First-principles data

formula	symmetry	system	functional	remark	result
LaBiIn₂O₆	Pmn2₁	(010) biaxial strain, ε = -0.5%	PBEsol	-	longest distance from O to its first shell of neighbours 2.550 Å; strain normal to the (010) plane 0.511 %
KSmO₂	R-3m	-	r2SCAN	-	energy of formation -2.91 eV per atom
Ba8Al10O5(BO3)12	P-1	N on O's site, site 2i at 0.2 0.85 0.33, in the growth that favours it most	r2SCAN with HSE06 band edges	further charges may be stable	formation energy with Fermi level at valence band top (charge 0) 2.53 eV; formation energy with Fermi level at valence band top (charge -1) 5.25 eV
Zr–ZnTe(001) interface	-	-	r2SCAN	-	interface energy -0.41 J/m²